Compound, Symmetry, System, Functional, Lowest optical phonon at the zone centre (negative if imaginary) [cm⁻¹], Mean electronic relative permittivity, Long-wavelength refractive index (mean over directions), Birefringence (extraordinary less ordinary index)
CuCNSe, "P63mc, no. 186", at the lattice parameters of CuCNS, r2SCAN meta-GGA, -29.98, 5.048, 2.247, 0.513